Formula	Space group	Case	Functional	Specific surface energy [J m-2]
InPd$_{4}$Sb	Pnma	(012) slab	r²SCAN	1.04